DFT results

Crystal; Space group; Theory; Result
ordered Tc3Ge0.5Si0.5; P4/mmm, tetragonal; DFT (PBEsol); "unit-cell volume (8 atoms) 108.9 Å³; volume per atom 13.61 Å³"
ZrNiGe; Pnma, orthorhombic; DFT (r2SCAN); "unit-cell volume (12 atoms) 186.5 Å³; volume per atom 15.54 Å³"
Nb5Fe3; Im-3m; DFT (PBEsol); "unit-cell volume 235.7 Å³; number of atoms in the cell 16; volume per atom 14.73 Å³"
lithium gallium oxide; Pmc21, orthorhombic; hybrid DFT (HSE06); "unit-cell volume 85.36 Å³; number of formula units Z 2"
B4C3; R-3m, rhombohedral; PET-MAD-S 1.6 (machine-learned potential); "unit-cell volume (hexagonal axes) 136.2 Å³; number of atoms in the cell 21"
Co2AlGa3; Pn-3m; DFT (r2SCAN); "unit-cell volume 175.5 Å³; number of atoms in the cell 12; volume per atom 14.62 Å³"
CaSbO3; R-3, rhombohedral; r²SCAN+D3(BJ); "unit-cell volume (hexagonal axes, 30 atoms) 404.8 Å³; volume per atom 13.49 Å³"
thallium tantalum selenide; I-43m, cubic; DFT (PBE); "unit-cell volume 525.0 Å³; number of formula units Z 2; volume per atom 32.81 Å³"
HfZr3Zn2In5; Pm, monoclinic; r²SCAN+SOC; unit-cell volume (11 atoms) 227.8 Å³
Co2Sn13; P-1, triclinic; DFT (r2SCAN); unit-cell volume (Z = 1) 388.1 Å³
SrB2C2; I4/mcm, tetragonal; PBEsol+D3; "unit-cell volume 229.4 Å³; number of atoms in the cell 20"
chalcopyrite Ga2SbAs; -; HSEsol; "unit-cell volume 400.2 Å³; number of formula units Z 4; volume per atom 25.01 Å³"
LiMo4O8; Pm, monoclinic; r²SCAN+U; "unit-cell volume 158.5 Å³; number of atoms in the cell 13"
Ge11C; P3m1, trigonal; DFT (r2SCAN); unit-cell volume (Z = 1) 252.3 Å³
Ba3InS4Cl; I4/mcm, tetragonal; vdW-DF3-opt2; "unit-cell volume 992.2 Å³; number of formula units Z 4; volume per atom 27.56 Å³"
Tl2AgUS4; P2/m, monoclinic; r²SCAN+rVV10; unit-cell volume (Z = 1) 194.3 Å³